DFT results

Within HSE06 hybrid DFT, CaLaThB3N6 in No. 2 is found to have a computed direct band gap of 3.51 eV.

Within r2SCAN meta-GGA, a (11-20)-oriented ordered Sr0.5Ca0.5Si2 surface in No. 164 (3.9 Å film) is found to have a surface electron affinity (EA) of 3.78 eV.